Calculated properties

a learned potential, harmonic, on a structure that the potential relaxed and DFT didn't run on LiCaSb (P4/nmm) finished: lowest optical phonon at Γ (negative if imaginary) by a learned potential = 81 cm⁻¹, highest phonon at Γ without the LO shift by a learned potential = 374 cm⁻¹, lowest phonon among the waves that double the cell (negative if imaginary) by a learned potential = 51 cm⁻¹, most imaginary phonon (negative, or 0 if there is none) by a learned potential = 0 cm⁻¹, top of the phonon spectrum by a learned potential = 380 cm⁻¹, mean phonon frequency by a learned potential = 192 cm⁻¹